Calculated properties

Crystal, Symmetry, Functional, Result
intermetallic Nb5RuPt4, No. 123, r2SCAN, G-modulus 100 GPa; elastic modulus 264 GPa; transverse contraction ratio 0.32; density ρ 13.9 g cm⁻³; modulus of hydrostatic compression 244 GPa; elastic anisotropy index Aᵁ 1.0
C20H17ClN2O4, No. 1, r²SCAN+rVV10, G-modulus 4.7 GPa; elastic modulus 12.8 GPa; transverse contraction ratio 0.36; density ρ 1.53 g cm⁻³; modulus of hydrostatic compression 13.5 GPa; elastic anisotropy index Aᵁ 3.8
Ca2LaHfAs4 (calcium lanthanum hafnium arsenide), No. 10, r²SCAN+rVV10, G-modulus 33.8 GPa; elastic modulus 86.7 GPa; transverse contraction ratio 0.28; density ρ 5.73 g cm⁻³; modulus of hydrostatic compression 67.0 GPa; elastic anisotropy index Aᵁ 1.3
Zr5Sb3O, No. 193, r2SCAN, G-modulus 56.0 GPa; elastic modulus 147 GPa; transverse contraction ratio 0.31; density ρ 7.87 g cm⁻³; modulus of hydrostatic compression 132 GPa; elastic anisotropy index Aᵁ 0.04
intermetallic Ti4MoRh3, No. 139, r2SCAN, G-modulus 78.8 GPa; elastic modulus 209 GPa; transverse contraction ratio 0.33; density ρ 8.34 g cm⁻³; modulus of hydrostatic compression 204 GPa; elastic anisotropy index Aᵁ 0.14
Sr2Ir3AuGa4, P-4m2, r2SCAN, G-modulus 26.6 GPa; elastic modulus 73.9 GPa; transverse contraction ratio 0.39; density ρ 10.5 g cm⁻³; modulus of hydrostatic compression 108 GPa; elastic anisotropy index Aᵁ 1.9
Sr3LaMnCrO8, Amm2, r²SCAN+U, G-modulus 87.4 GPa; elastic modulus 219 GPa; transverse contraction ratio 0.25; density ρ 5.79 g cm⁻³; modulus of hydrostatic compression 147 GPa; elastic anisotropy index Aᵁ 0.06
intermetallic CrAl10, No. 227, r2SCAN, G-modulus 48.3 GPa; elastic modulus 123 GPa; transverse contraction ratio 0.27; density ρ 2.94 g cm⁻³; modulus of hydrostatic compression 90.0 GPa; elastic anisotropy index Aᵁ 0.46
VCrGaN, P-3m1, r2SCAN, G-modulus 106 GPa; elastic modulus 258 GPa; transverse contraction ratio 0.21; density ρ 6.60 g cm⁻³; modulus of hydrostatic compression 148 GPa; elastic anisotropy index Aᵁ 0.08
intermetallic La3RuBi, No. 194, r²SCAN+rVV10, G-modulus 20.3 GPa; elastic modulus 52.8 GPa; transverse contraction ratio 0.30; density ρ 8.09 g cm⁻³; modulus of hydrostatic compression 43.5 GPa; elastic anisotropy index Aᵁ 0.41
MnNi5Te, P4/mmm, r2SCAN, G-modulus 64.0 GPa; elastic modulus 166 GPa; transverse contraction ratio 0.30; density ρ 8.54 g cm⁻³; modulus of hydrostatic compression 139 GPa; elastic anisotropy index Aᵁ 0.62
intermetallic Sc5IrPd2, No. 140, r2SCAN, G-modulus 21.4 GPa; elastic modulus 60.0 GPa; transverse contraction ratio 0.40; density ρ 6.60 g cm⁻³; modulus of hydrostatic compression 99.0 GPa; elastic anisotropy index Aᵁ 0.22
CoBO3, No. 167, r2SCAN, G-modulus 162 GPa; elastic modulus 397 GPa
CaNi5Si3, Pnma, PBEsol, G-modulus 64 GPa; elastic modulus 170 GPa
alluaudite-type NaCdIn2(PO4)3, -, r2SCAN, G-modulus 43.4 GPa; elastic modulus 113 GPa; transverse contraction ratio 0.30; density ρ 4.43 g cm⁻³; modulus of hydrostatic compression 88.7 GPa; elastic anisotropy index Aᵁ 0.66
Ta5CuC4 (tantalum copper carbide), No. 194, r2SCAN, G-modulus 133.5 GPa; elastic modulus 343 GPa
Y2ZnTe (yttrium zinc telluride), No. 63, r2SCAN, G-modulus 33 GPa; elastic modulus 83 GPa
CsTi2Cl7, P21/m, r²SCAN+U+rVV10, G-modulus 9.4 GPa; elastic modulus 23.8 GPa; transverse contraction ratio 0.27; density ρ 2.99 g cm⁻³; modulus of hydrostatic compression 16.9 GPa; elastic anisotropy index Aᵁ 0.58
Cs2Ba4CuZn4Ge5Si24, I-4, r2SCAN, G-modulus 52 GPa; elastic modulus 125 GPa
YAl2 (yttrium dialuminide), No. 194, r2SCAN, G-modulus 68 GPa; elastic modulus 160 GPa
intermetallic TiTaRhAu, No. 99, r2SCAN, G-modulus 71.5 GPa; elastic modulus 190 GPa; transverse contraction ratio 0.33; density ρ 13.5 g cm⁻³; modulus of hydrostatic compression 189 GPa; elastic anisotropy index Aᵁ 1.9
Mg17Al11Ge (magnesium aluminum germanide), No. 8, r2SCAN, G-modulus 26.8 GPa; elastic modulus 69.0 GPa; transverse contraction ratio 0.29; density ρ 2.28 g cm⁻³; modulus of hydrostatic compression 54.1 GPa; elastic anisotropy index Aᵁ 0.30
Y2Zn5Si (yttrium zinc silicide), No. 63, r2SCAN, G-modulus 59.4 GPa; elastic modulus 146 GPa; transverse contraction ratio 0.23; density ρ 6.13 g cm⁻³; modulus of hydrostatic compression 89.8 GPa; elastic anisotropy index Aᵁ 0.22
Sc2MgGa2, P4/mbm, r2SCAN, G-modulus 50 GPa; elastic modulus 122 GPa